Computed values

Task: estimate the TPSS result for CsPO2 (space group P3121).
Answer: conventional cell volume (12 atoms) 305.1 Å³

Task: estimate the PBE+D3(BJ) result for Al1 B2 N3 (space group No. 156).
Answer: unit cell volume (12 atoms) 105.2 Å³ and volume per atom 8.765 Å³

Task: estimate the r2SCAN+rVV10 result for Li2SrGeTe4 (space group I-42m).
Answer: unit-cell volume (16 atoms) 481.6 Å³

Task: estimate the DFT (r2SCAN) result for SrCa2LaCu (space group P4/mmm).
Answer: cell volume 193.4 Å³ and number of formula units Z 1

Q: What does DFT (r2SCAN) give for Au5 Ca2 Pt5 (space group No. 47)?
A: The volume of the unit cell is 232.0 Å³ and the number of atoms in the cell is 12.

Task: estimate the DFT-PBEsol result for CuBiO2 (space group P63/mmc).
Answer: cell volume V (Z = 2) 136.7 Å³

Q: What does DFT-PBEsol give for Al1 As7 B3 In3 (space group No. 160)?
A: The volume of the unit cell (hexagonal axes, Z = 3) is 874.5 Å³ and the volume per atom is 20.82 Å³.

Task: estimate the GFN1-xTB (tight binding) result for Ga3 In5 P8 (space group No. 160).
Answer: unit cell volume (hexagonal axes) 1186 Å³ and number of formula units Z 3

Task: estimate the DFT-PBE result for O6 Si2 Zr1 (space group No. 21).
Answer: cell volume V 315.5 Å³, number of formula units Z 2 and volume per atom 17.53 Å³

Q: What does SCAN give for fcc calcium (space group No. 225)?
A: The unit cell volume (4 atoms) is 171.3 Å³.

Task: estimate the r2SCAN+rVV10 result for Cu3Hg2S2Cl3 (space group C2/m).
Answer: unit cell volume (40 atoms) 845.6 Å³

Q: What does hybrid DFT (HSE06) give for Au2 Cd1 S3 Se1 Si1 (space group No. 8)?
A: The cell volume is 372.2 Å³ and the number of atoms in the cell is 16.

Q: What does PBE+D3(BJ) give for Sn2SSe3 (space group P-3m1)?
A: The volume of the unit cell is 297.6 Å³ and the number of formula units Z is 2.

Q: What does SevenNet-l3i5 (machine-learned potential) give for Co1 In1 Ir1 Sc1 (space group No. 216)?
A: The volume of the unit cell is 259.0 Å³, the number of formula units Z is 4 and the volume per atom is 16.18 Å³.

Task: estimate the DFT-PBEsol result for MgAgPtZn (space group F-43m).
Answer: volume of the conventional unit cell 245.1 Å³ and number of formula units Z 4

Q: What does DFT-PBEsol give for MgHgMn2Te4 (space group R3m) (remark: not the ground state)?
A: The unit cell volume (hexagonal axes) is 773.0 Å³, the number of formula units Z is 3 and the volume per atom is 32.21 Å³.